PtCu<sub>6</sub>Al in P-6m2, lattice parameters set to PtCu<sub>6</sub>In values by r2SCAN-L (remark: doubtful) -> electronic DOS in a window of about ±0.2 eV centered on the Fermi energy 0.356 states/eV per atom